Calculated properties

Compound, System, Method, Remark, Mean phonon energy of the q → q + 1 hole-capture transition with q = -1 [meV]
diamond-cubic germanium, Sr_Ge, r2SCAN with HSE06 band edges, further charges may be stable, 16